Calculations on MgZr5V4F30 (R-3) with r2SCAN+U yield a unit cell volume (hexagonal axes, Z = 3) of 1960 Å³ and a volume per atom of 16.33 Å³.
Calculations on YGe2TaO6 (Fm-3m) with DFT-LDA yield a unit cell volume (Z = 4) of 540.8 Å³.
Calculations on LaFe2C2 (I4/mmm) with HISS yield a unit cell volume of 120.9 Å³ and a number of formula units Z of 2.
Calculations on BaBiN3 (Pm-3m) with r2SCAN meta-GGA yield a unit cell volume of 83.90 Å³, a number of formula units Z of 1 and a volume per atom of 16.78 Å³.
Calculations on Mg5STe4 (R3m) with PET-MAD-S 1.6 (machine-learned potential) yield a unit cell volume (hexagonal axes) of 938.5 Å³, a number of formula units Z of 3 and a volume per atom of 31.28 Å³.
Calculations on PdNi2Sn4 (C2/m) with PET-MAD-S 1.6 (machine-learned potential) yield a unit cell volume of 262.9 Å³ and a number of formula units Z of 2.
With DFT (PBEsol), we obtain for stannite Cu2MnGeSe4 a unit cell volume (Z = 2) of 345.5 Å³.
Calculations on BaSr2Pb3Se6 (C2/m) with PET-MAD-S 1.6 (machine-learned potential) yield a unit cell volume of 748.0 Å³ and a number of formula units Z of 2.
With DFT (PBEsol), we obtain for Ni8SiGe7 (Pm) a unit cell volume of 207.5 Å³, a number of atoms in the cell of 16 and a volume per atom of 12.97 Å³.
With r2SCAN+D3(BJ), we obtain for In6TeS3Se2 (Cm) a unit cell volume of 699.6 Å³ and a number of atoms in the cell of 24.
Calculations on TlLaP2S6 (P21/c) with HSE06 hybrid DFT yield a unit cell volume of 1014 Å³ and a number of atoms in the cell of 40.
With r2SCAN meta-GGA, we obtain for Ba6In2O8(O2) (I4/m) a unit cell volume of 688.0 Å³, a number of formula units Z of 2 and a volume per atom of 19.11 Å³.
Calculations on CoPdCu (Imm2) with DFT (PBEsol) yield a unit cell volume of 73.59 Å³, a number of atoms in the cell of 6 and a volume per atom of 12.26 Å³.
With PET-OMat-S (machine-learned potential), we obtain for Sr2AuSb (Fm-3m) a unit cell volume (Z = 4) of 498.3 Å³ and a volume per atom of 31.14 Å³.
Calculations on AuCu5 (Cmmm) with r2SCAN+SOC yield a unit cell volume of 149.8 Å³ and a number of formula units Z of 2.
Calculations on Zr3GeN (Cmcm) with HSE06 hybrid DFT yield a unit cell volume of 333.8 Å³ and a number of atoms in the cell of 20.
Calculations on TiVAlB6 (P-6m2) with DFT (PBE) yield a unit cell volume of 74.07 Å³ and a number of formula units Z of 1.
With HSE06+D3(BJ), we obtain for Cd4BrCl7 (Pm) a unit cell volume of 297.8 Å³ and a number of formula units Z of 1.
With r2SCAN+U, we obtain for Ca3Cr2Si3O12 (Ia-3d) a unit cell volume of 1731 Å³ and a number of formula units Z of 8.
With r2SCAN meta-GGA, we obtain for MgCd5Te6 (C222) a unit cell volume (Z = 2) of 839.7 Å³.
Calculations on Ba2AgCuBi2 (P-6m2) with HSE06 hybrid DFT yield a unit cell volume of 194.9 Å³ and a number of formula units Z of 1.
With r2SCAN+SOC, we obtain for Ba2CN2Br2 (C2/m) a unit cell volume of 375.6 Å³ and a number of formula units Z of 2.
With PET-MAD-S 1.6 (machine-learned potential), we obtain for Cu2CdGeSe2Te2 (P1) a unit cell volume (Z = 1) of 206.4 Å³.
Calculations on GdFe2Ge2 (I4/mmm) with DFT (PBEsol) yield a unit cell volume (10 atoms) of 156.6 Å³ and a volume per atom of 15.66 Å³.